Simulation summary

Within DFT (r2SCAN), amorphous Co56Zr17B15Fe12 (remark: a learned potential made the glass) is found to have a specific heat capacity in the harmonic approximation at 500 K of 0.418 kJ/(kg K) and a specific heat capacity in the harmonic approximation at 600 K of 0.424 kJ/(kg K).
a-Ge48Te39As13 was studied in r²SCAN+rVV10 (remark: a learned potential made the glass), where its specific heat capacity in the harmonic approximation at 500 K equals 0.261 kJ/(kg K) and its specific heat capacity in the harmonic approximation at 600 K equals 0.262 kJ/(kg K).
amorphous Ge20Te58S22 was studied in r²SCAN+rVV10 (remark: a learned potential made the glass), where its specific heat capacity in the harmonic approximation at 100 K equals 0.187 kJ/(kg K), its specific heat capacity in the harmonic approximation at 150 K equals 0.217 kJ/(kg K), its specific heat capacity in the harmonic approximation at 200 K equals 0.232 kJ/(kg K), its specific heat capacity in the harmonic approximation at 250 K equals 0.241 kJ/(kg K), its specific heat capacity in the harmonic approximation at 300 K equals 0.247 kJ/(kg K) and its specific heat capacity in the harmonic approximation at 400 K equals 0.253 kJ/(kg K).
a-Ta2O5-TiO2-GeO2 (molar ratio 29.9:49.4:20.8) was studied in r²SCAN+rVV10 (remark: a learned potential made the glass), where its specific heat capacity in the harmonic approximation at 100 K equals 0.159 kJ/(kg K), its specific heat capacity in the harmonic approximation at 150 K equals 0.241 kJ/(kg K), its specific heat capacity in the harmonic approximation at 200 K equals 0.306 kJ/(kg K), its specific heat capacity in the harmonic approximation at 250 K equals 0.356 kJ/(kg K), its specific heat capacity in the harmonic approximation at 300 K equals 0.393 kJ/(kg K) and its specific heat capacity in the harmonic approximation at 400 K equals 0.444 kJ/(kg K).
amorphous Ge7Se68S25 was studied in r²SCAN+rVV10 (remark: a learned potential made the glass), where its specific heat capacity in the harmonic approximation at 500 K equals 0.364 kJ/(kg K) and its specific heat capacity in the harmonic approximation at 600 K equals 0.366 kJ/(kg K).
a-Se50Ge27Te23 was studied in r²SCAN+rVV10 (remark: a learned potential made the glass), where its specific heat capacity in the harmonic approximation at 100 K equals 0.199 kJ/(kg K), its specific heat capacity in the harmonic approximation at 150 K equals 0.235 kJ/(kg K), its specific heat capacity in the harmonic approximation at 200 K equals 0.253 kJ/(kg K), its specific heat capacity in the harmonic approximation at 250 K equals 0.263 kJ/(kg K), its specific heat capacity in the harmonic approximation at 300 K equals 0.268 kJ/(kg K) and its specific heat capacity in the harmonic approximation at 400 K equals 0.274 kJ/(kg K).
Within r²SCAN+rVV10, amorphous As40Ge20Se40 (remark: a learned potential made the glass) is found to have a specific heat capacity in the harmonic approximation at 500 K of 0.321 kJ/(kg K) and a specific heat capacity in the harmonic approximation at 600 K of 0.323 kJ/(kg K).
a-SiO2-B2O3-Al2O3 (molar ratio 72.6:15.3:12.1) was studied in r²SCAN+rVV10 (remark: a learned potential made the glass; the cells have voids), where its specific heat capacity in the harmonic approximation at 500 K equals 1.02 kJ/(kg K) and its specific heat capacity in the harmonic approximation at 600 K equals 1.10 kJ/(kg K).
Within r²SCAN+rVV10, a-SiO2-Na2O-B2O3 (molar ratio 63.9:19:17) (remark: a learned potential made the glass) is found to have a specific heat capacity in the harmonic approximation at 500 K of 1.06 kJ/(kg K) and a specific heat capacity in the harmonic approximation at 600 K of 1.13 kJ/(kg K).
Within r²SCAN+rVV10, a-Sn0.73Zn0.27O1.73 (remark: a learned potential made the glass) is found to have a specific heat capacity in the harmonic approximation at 100 K of 0.169 kJ/(kg K), a specific heat capacity in the harmonic approximation at 150 K of 0.250 kJ/(kg K), a specific heat capacity in the harmonic approximation at 200 K of 0.312 kJ/(kg K), a specific heat capacity in the harmonic approximation at 250 K of 0.359 kJ/(kg K), a specific heat capacity in the harmonic approximation at 300 K of 0.394 kJ/(kg K) and a specific heat capacity in the harmonic approximation at 400 K of 0.438 kJ/(kg K).
Ni50Y50 metallic glass was studied in DFT (r2SCAN) (remark: a learned potential made the glass), where its specific heat capacity in the harmonic approximation at 100 K equals 0.252 kJ/(kg K), its specific heat capacity in the harmonic approximation at 150 K equals 0.294 kJ/(kg K), its specific heat capacity in the harmonic approximation at 200 K equals 0.312 kJ/(kg K), its specific heat capacity in the harmonic approximation at 250 K equals 0.321 kJ/(kg K), its specific heat capacity in the harmonic approximation at 300 K equals 0.326 kJ/(kg K) and its specific heat capacity in the harmonic approximation at 400 K equals 0.331 kJ/(kg K).
Within r²SCAN+rVV10, amorphous Zr79Si21 oxide (remark: a learned potential made the glass) is found to have a specific heat capacity in the harmonic approximation at 100 K of 0.188 kJ/(kg K), a specific heat capacity in the harmonic approximation at 150 K of 0.296 kJ/(kg K), a specific heat capacity in the harmonic approximation at 200 K of 0.381 kJ/(kg K), a specific heat capacity in the harmonic approximation at 250 K of 0.444 kJ/(kg K), a specific heat capacity in the harmonic approximation at 300 K of 0.492 kJ/(kg K) and a specific heat capacity in the harmonic approximation at 400 K of 0.555 kJ/(kg K).
Within r²SCAN+rVV10, a-SiO2-La2O3-B2O3-GeO2 (molar ratio 62.5:13.1:11.9:12.5) (remark: a learned potential made the glass) is found to have a specific heat capacity in the harmonic approximation at 500 K of 0.692 kJ/(kg K) and a specific heat capacity in the harmonic approximation at 600 K of 0.732 kJ/(kg K).
Within r²SCAN+rVV10, a-SiO2-Na2O-B2O3 (molar ratio 75:20.6:4.4) (remark: a learned potential made the glass) is found to have a specific heat capacity in the harmonic approximation at 500 K of 1.02 kJ/(kg K) and a specific heat capacity in the harmonic approximation at 600 K of 1.08 kJ/(kg K).
Within r²SCAN+rVV10, a-La0.54Hf0.24Al0.22O0.68N0.63 (remark: a learned potential made the glass) is found to have a specific heat capacity in the harmonic approximation at 100 K of 0.150 kJ/(kg K), a specific heat capacity in the harmonic approximation at 150 K of 0.212 kJ/(kg K), a specific heat capacity in the harmonic approximation at 200 K of 0.258 kJ/(kg K), a specific heat capacity in the harmonic approximation at 250 K of 0.292 kJ/(kg K), a specific heat capacity in the harmonic approximation at 300 K of 0.316 kJ/(kg K) and a specific heat capacity in the harmonic approximation at 400 K of 0.347 kJ/(kg K).
Mg54Ti21Fe18Ni7 metallic glass was studied in DFT (r2SCAN) (remark: a learned potential made the glass; the alloy has partly unmixed), where its specific heat capacity in the harmonic approximation at 500 K equals 0.650 kJ/(kg K) and its specific heat capacity in the harmonic approximation at 600 K equals 0.655 kJ/(kg K).
amorphous Si54B46 oxide was studied in r²SCAN+rVV10 (remark: a learned potential made the glass), where its specific heat capacity in the harmonic approximation at 100 K equals 0.294 kJ/(kg K), its specific heat capacity in the harmonic approximation at 150 K equals 0.443 kJ/(kg K), its specific heat capacity in the harmonic approximation at 200 K equals 0.573 kJ/(kg K), its specific heat capacity in the harmonic approximation at 250 K equals 0.687 kJ/(kg K), its specific heat capacity in the harmonic approximation at 300 K equals 0.786 kJ/(kg K) and its specific heat capacity in the harmonic approximation at 400 K equals 0.944 kJ/(kg K).
Within r²SCAN+rVV10, a-Al2O3-SiO2-ZrO2 (molar ratio 41.8:36.9:21.3) (remark: a learned potential made the glass) is found to have a specific heat capacity in the harmonic approximation at 100 K of 0.217 kJ/(kg K), a specific heat capacity in the harmonic approximation at 150 K of 0.365 kJ/(kg K), a specific heat capacity in the harmonic approximation at 200 K of 0.492 kJ/(kg K), a specific heat capacity in the harmonic approximation at 250 K of 0.596 kJ/(kg K), a specific heat capacity in the harmonic approximation at 300 K of 0.679 kJ/(kg K) and a specific heat capacity in the harmonic approximation at 400 K of 0.797 kJ/(kg K).
Within DFT (r2SCAN), W51Y20Pd17Al12 metallic glass (remark: a learned potential made the glass; the alloy has partly unmixed) is found to have a specific heat capacity in the harmonic approximation at 100 K of 0.132 kJ/(kg K), a specific heat capacity in the harmonic approximation at 150 K of 0.158 kJ/(kg K), a specific heat capacity in the harmonic approximation at 200 K of 0.169 kJ/(kg K), a specific heat capacity in the harmonic approximation at 250 K of 0.175 kJ/(kg K), a specific heat capacity in the harmonic approximation at 300 K of 0.179 kJ/(kg K) and a specific heat capacity in the harmonic approximation at 400 K of 0.183 kJ/(kg K).
a-HfO2-SrO (molar ratio 75:25) was studied in r²SCAN+rVV10 (remark: a learned potential made the glass), where its specific heat capacity in the harmonic approximation at 500 K equals 0.337 kJ/(kg K) and its specific heat capacity in the harmonic approximation at 600 K equals 0.347 kJ/(kg K).
Within r²SCAN+rVV10, a-Hf0.57Al0.43O1.34N0.29 (remark: a learned potential made the glass) is found to have a specific heat capacity in the harmonic approximation at 100 K of 0.127 kJ/(kg K), a specific heat capacity in the harmonic approximation at 150 K of 0.196 kJ/(kg K), a specific heat capacity in the harmonic approximation at 200 K of 0.255 kJ/(kg K), a specific heat capacity in the harmonic approximation at 250 K of 0.301 kJ/(kg K), a specific heat capacity in the harmonic approximation at 300 K of 0.336 kJ/(kg K) and a specific heat capacity in the harmonic approximation at 400 K of 0.383 kJ/(kg K).
Within r²SCAN+rVV10, a-In0.78Sn0.22O1.61 (remark: a learned potential made the glass) is found to have a specific heat capacity in the harmonic approximation at 500 K of 0.418 kJ/(kg K) and a specific heat capacity in the harmonic approximation at 600 K of 0.430 kJ/(kg K).
a-Hf0.59La0.32Sr0.09O1.07N0.46 was studied in r²SCAN+rVV10 (remark: a learned potential made the glass), where its specific heat capacity in the harmonic approximation at 100 K equals 0.133 kJ/(kg K), its specific heat capacity in the harmonic approximation at 150 K equals 0.188 kJ/(kg K), its specific heat capacity in the harmonic approximation at 200 K equals 0.228 kJ/(kg K), its specific heat capacity in the harmonic approximation at 250 K equals 0.256 kJ/(kg K), its specific heat capacity in the harmonic approximation at 300 K equals 0.277 kJ/(kg K) and its specific heat capacity in the harmonic approximation at 400 K equals 0.303 kJ/(kg K).
amorphous Al48Si24B19Zr9 oxide was studied in r²SCAN+rVV10 (remark: a learned potential made the glass), where its specific heat capacity in the harmonic approximation at 100 K equals 0.245 kJ/(kg K), its specific heat capacity in the harmonic approximation at 150 K equals 0.396 kJ/(kg K), its specific heat capacity in the harmonic approximation at 200 K equals 0.527 kJ/(kg K), its specific heat capacity in the harmonic approximation at 250 K equals 0.635 kJ/(kg K), its specific heat capacity in the harmonic approximation at 300 K equals 0.724 kJ/(kg K) and its specific heat capacity in the harmonic approximation at 400 K equals 0.855 kJ/(kg K).
a-Si0.71Al0.29O0.4N0.97 was studied in r²SCAN+rVV10 (remark: a learned potential made the glass), where its specific heat capacity in the harmonic approximation at 500 K equals 0.971 kJ/(kg K) and its specific heat capacity in the harmonic approximation at 600 K equals 1.04 kJ/(kg K).
a-S51As28Se21 was studied in r²SCAN+rVV10 (remark: a learned potential made the glass), where its specific heat capacity in the harmonic approximation at 500 K equals 0.447 kJ/(kg K) and its specific heat capacity in the harmonic approximation at 600 K equals 0.451 kJ/(kg K).
Within r²SCAN+rVV10, amorphous Sb36Ge30Te34 (remark: a learned potential made the glass) is found to have a specific heat capacity in the harmonic approximation at 500 K of 0.226 kJ/(kg K) and a specific heat capacity in the harmonic approximation at 600 K of 0.227 kJ/(kg K).
Fe68B16Ni12Mo2Si2 metallic glass was studied in DFT (r2SCAN) (remark: a learned potential made the glass), where its specific heat capacity in the harmonic approximation at 500 K equals 0.480 kJ/(kg K) and its specific heat capacity in the harmonic approximation at 600 K equals 0.488 kJ/(kg K).
a-In2O3-SnO2-ZnO-WO3 (molar ratio 25.8:28.9:27.7:17.6) was studied in r²SCAN+rVV10 (remark: a learned potential made the glass), where its specific heat capacity in the harmonic approximation at 100 K equals 0.168 kJ/(kg K), its specific heat capacity in the harmonic approximation at 150 K equals 0.241 kJ/(kg K), its specific heat capacity in the harmonic approximation at 200 K equals 0.297 kJ/(kg K), its specific heat capacity in the harmonic approximation at 250 K equals 0.338 kJ/(kg K), its specific heat capacity in the harmonic approximation at 300 K equals 0.368 kJ/(kg K) and its specific heat capacity in the harmonic approximation at 400 K equals 0.407 kJ/(kg K).
a-C15Si85 (2.364 g/cc) was studied in r²SCAN+rVV10 (remark: a learned potential made the glass), where its specific heat capacity in the harmonic approximation at 100 K equals 0.270 kJ/(kg K), its specific heat capacity in the harmonic approximation at 150 K equals 0.443 kJ/(kg K), its specific heat capacity in the harmonic approximation at 200 K equals 0.575 kJ/(kg K), its specific heat capacity in the harmonic approximation at 250 K equals 0.670 kJ/(kg K), its specific heat capacity in the harmonic approximation at 300 K equals 0.738 kJ/(kg K) and its specific heat capacity in the harmonic approximation at 400 K equals 0.822 kJ/(kg K).
a-Ta2O5-SiO2-TiO2-HfO2 (molar ratio 40.8:26.8:22.5:9.9) was studied in r²SCAN+rVV10 (remark: a learned potential made the glass), where its specific heat capacity in the harmonic approximation at 100 K equals 0.145 kJ/(kg K), its specific heat capacity in the harmonic approximation at 150 K equals 0.216 kJ/(kg K), its specific heat capacity in the harmonic approximation at 200 K equals 0.272 kJ/(kg K), its specific heat capacity in the harmonic approximation at 250 K equals 0.315 kJ/(kg K), its specific heat capacity in the harmonic approximation at 300 K equals 0.349 kJ/(kg K) and its specific heat capacity in the harmonic approximation at 400 K equals 0.394 kJ/(kg K).
Within r²SCAN+rVV10, a-Al0.8Si0.2O0.64N0.64 (remark: a learned potential made the glass) is found to have a specific heat capacity in the harmonic approximation at 500 K of 0.997 kJ/(kg K) and a specific heat capacity in the harmonic approximation at 600 K of 1.06 kJ/(kg K).